DFT (PBEsol) run on CrMoPt8 (space group P4/m) finished: bulk modulus = 275 GPa
r²SCAN shifted to the HSE06 gap run on SrRuTaO6 (space group P312) finished: direct-transition absorption onset at α = 1 × 10⁴ cm⁻¹ = 2.97 eV, calculated onset–gap separation (E_onset − E_gap) = 0.11 eV, direct-transition absorption onset at α = 10 × 10⁴ cm⁻¹ = 3.18 eV, linear absorption coefficient (direct transitions, 589 nm) = 0.00 per μm, ideal solar conversion efficiency of a 0.5 micron thick PV cell without phonon-assisted absorption = 4.5 %
r²SCAN with HSE06 band edges run on 1:2 ordered perovskite barium magnesium tantalate, K atom occupying a Ba lattice site (K(Ba)), 2d position, fractional coordinates 1/3, 2/3, 0.34 (remark: further charges may be stable) finished: (0/1-) defect level above the top of the valence band = 0.70 eV, (0/1-) defect level below the bottom of the conduction band = 4.16 eV
r²SCAN with HSE06 band edges run on Ca2P2S6 (space group P21/c), Br on S's site, site 4e at 0.38 0.01 0.76, in the growth that favours it most finished: formation energy in the +1 charge state with the Fermi level at the valence band maximum = -0.54 eV, formation energy in the 0 charge state with the Fermi level at the valence band maximum = 1.68 eV, formation energy in the -1 charge state with the Fermi level at the valence band maximum = 3.97 eV
DFT (PBEsol) run on Mo4W3Al intermetallic (space group Pmmm, orthorhombic) finished: lowest zone-center optical phonon frequency (negative if imaginary) = 89.76 cm-1, electron-phonon coupling constant λ = 0.527, conduction-electron mean free path at 300 K = 4.301 nm
DFT (r2SCAN) run on strontium magnesium nitride (SrMg2N2) (space group P-3m1, trigonal) finished: minimum Mg–N interatomic distance = 2.16 Å, minimum Sr–N interatomic distance = 2.74 Å
r²SCAN+rVV10 run on Hg2InBi5 intermetallic (space group Cm, monoclinic) finished: bulk modulus = 38 GPa
r²SCAN+rVV10 run on DyK2SbTe4 (space group P2/m, monoclinic), Sb-121 Moessbauer spectrometry finished: chemical isomer shift of antimony with respect to InSb = -7.20 mm/s, signed quadrupole coupling constant (QCC) of Sb = -1.01 mm/s, Vzz at the Sb nucleus = 2.30 ×10²¹ V/m², electric field gradient asymmetry η at the antimony nucleus = 0.59
DFT (r2SCAN) run on CaSn5 intermetallic (space group Immm, orthorhombic) finished: resistivity–mean free path product along the worst axis = 22.9 ×10⁻¹⁶ Ω m²
DFT (PBEsol) run on T′-phase neodymium cuprate finished: formation energy from the elements = -2.6 eV/atom
DFT (r2SCAN) run on GeNi9Sb2 (space group P4/mmm, tetragonal), -2% [001] uniaxial strain finished: ⟨ε⊥⟩ = 0.736 %
DFT (r2SCAN) run on CdGaIO6 (space group P-31c) finished: VB1–VB2 splitting = 0.00 eV
DFT (r2SCAN) run on HoCoSi2 (space group Cmcm) finished: L* value = 69, CIELAB a* (+ red, − green) = 2, CIE b* = 0.00, C*ab = 2
DFT (r2SCAN) run on Ba2AgAu3Al4 intermetallic (space group P-4m2, tetragonal) finished: C11 = 119 GPa, C12 = 32.1 GPa, C13 = 60.9 GPa, C33 = 81.8 GPa, C44 = 25.5 GPa, C66 = 12.3 GPa
DFT (r2SCAN) run on CuRuF6 (space group P-1), (1-11) surface, ending in half a plane of F over 2 F and CuRu finished: Cu magnetic moment (topmost sites, within atomic spheres) = 0.66 Bohr magnetons, Ru magnetic moment (topmost sites, within atomic spheres) = 1.17 Bohr magnetons
r²SCAN+rVV10 run on lithium indium iodide (LiIn5I6) (space group C2/m, monoclinic) finished: indium 5s occupation number per atom = 1.8, DOS-weighted average of E − E_VBM over occupied In 5s states = -3.39 eV, indium 5p occupation number per atom = 1.1, iodine 5p occupation number per atom = 5.3, DOS-weighted average of E − E_VBM over occupied I 5p states = -2.56 eV
r²SCAN with HSE06 band edges run on CuGeLa3S7 (space group P63, hexagonal), Fe atom occupying a Cu lattice site (Fe(Cu)) finished: N_unpaired (q = +2) = 5, N_unpaired (q = +1) = 4, N_unpaired (q = 0) = 3, N_unpaired (q = -1) = 2
r²SCAN + spin-orbit coupling run on scandium chromium oxide (Sc6CrO12) (space group R-3, rhombohedral) finished: spin splitting ΔEVB = 0.00 meV, α (VB spin splitting) = 0.00 eV Å, conduction band spin-splitting energy = 0.00 meV, spin-splitting coefficient α for conduction electrons = 0.00 eV Å
DFT (PBEsol) run on copper zinc aluminum sulfide (CuZn2AlS4) (space group I-42m, tetragonal) finished: bulk modulus = 84 GPa
DFT (r2SCAN) run on Sr2MgPt intermetallic (space group Cmcm, orthorhombic) finished: unscreened Drude plasma frequency ħω_p = 3.07 eV, smallest principal value of unscreened ħω_p = 2.96 eV, lowest bulk plasmon energy = 8.57 eV, plasmonic FOM (−Re ε/Im ε) at 633 nm = 0.73, αs (opaque sample) = 41 %, visible light transmittance of a 10 nm film = 47 %
r²SCAN+D3(BJ) run on Al3AsInSb3 (space group Amm2, orthorhombic) finished: strong optical absorption onset E_onset at 10 μm⁻¹ = 2.205 eV, reflectance at 589 nm = 36.35 %, index of refraction at 589 nm = 4.005, 589 nm extinction coefficient = 0.341, index of refraction at 193 nm = 0.941, 193 nm extinction coefficient = 2.400
HSE06 + spin-orbit coupling run on Ba2Bi2O2S3 (space group C2/m, monoclinic) finished: ni at 900 K = 2e+15 per cm³
DFT (r2SCAN) run on zirconium copper germanide (ZrCu4Ge2) (space group P42/mnm, tetragonal) finished: Bader partial charge averaged over Zr sites = 1.59 e, Bader partial charge averaged over Cu sites = -0.08 e, Bader partial charge averaged over Ge sites = -0.64 e
DFT (r2SCAN) run on Sb2Te5 (space group R-3m) finished: Fermi velocity (RMS average) = 10.92 10⁵ m/s, ħω_p,a = 7.12 eV, ωp,b = 7.12 eV, c-axis plasma frequency = 10.19 eV